VTaSb4 (space group No. 8), 121Sb Mössbauer effect | r²SCAN | average Mössbauer isomer shift (IS) referenced to InSb: 0.00 mm/s
La6BiSb3Te2 (space group C2/m), 121Sb Mössbauer spectrum | r2SCAN+rVV10 | average Mössbauer isomer shift (IS) referenced to InSb: 1.17 mm/s
Y4GeSb2Te (space group No. 10), 121Sb Mössbauer effect | r2SCAN+rVV10 | average Mössbauer isomer shift (IS) referenced to InSb: 1.44 mm/s
InPt4Sr2Sb3 (space group No. 115), 121Sb Mössbauer effect | r²SCAN | average Mössbauer isomer shift (IS) referenced to InSb: 1.40 mm/s